DFT results

## InSbS3 [P3m1]
rVV10 results
conventional cell volume (Z = 1): 122.0 Å³

## BSb [F-43m]
optB86b-vdW results
conventional cell volume: 145.3 Å³
number of formula units Z: 4

## Ba3Cu2P4 [C2/m]
r2SCAN meta-GGA results
conventional cell volume (18 atoms): 417.4 Å³

## ScZnInO4 [Imma]
r2SCAN meta-GGA results
conventional cell volume: 344.1 Å³
number of atoms in the cell: 28

## UNiGa5 [P4/mmm]
PET-OMat-S (machine-learned potential) results
remark: not the ground state
conventional cell volume (7 atoms): 122.6 Å³

## CsBaBi2Ta3O12 [R-3m]
r2SCAN meta-GGA results
conventional cell volume (hexagonal axes): 1039 Å³
number of atoms in the cell: 57

## Sr2BiGaSe5 [Cmc21]
r2SCAN+rVV10 results
conventional cell volume (36 atoms): 980.6 Å³

## Sb2Se2S [R-3m]
rev-vdW-DF2 results
conventional cell volume (hexagonal axes): 391.9 Å³
number of formula units Z: 3

## Mg2BeO3 [Cc]
MACE-MPA-0 (machine-learned potential) results
conventional cell volume: 247.1 Å³
number of atoms in the cell: 24

## In2Ga2PAs3 [P3m1]
r2SCAN meta-GGA results
conventional cell volume (8 atoms): 199.4 Å³
volume per atom: 24.93 Å³

## Li4Au3Sb [I4/mmm]
HSE06 hybrid DFT results
conventional cell volume (Z = 2): 256.7 Å³
volume per atom: 16.05 Å³

## LaRh6Si4 [P-6m2]
r2SCAN meta-GGA results
conventional cell volume (Z = 1): 162.4 Å³

## BiSbSeTe2 [R3m]
PBE+D3 results
conventional cell volume (hexagonal axes): 479.1 Å³
number of atoms in the cell: 15

## ZrGeW2Si2 [Amm2]
HSE06 hybrid DFT results
conventional cell volume (12 atoms): 186.1 Å³

## IrAl3 [P63/mmc]
PET-OMat-S (machine-learned potential) results
conventional cell volume: 125.0 Å³
number of formula units Z: 2
volume per atom: 15.63 Å³

## HgCd4SeTe4 [R3m]
r2SCAN50 results
conventional cell volume (hexagonal axes, 30 atoms): 990.5 Å³
volume per atom: 33.02 Å³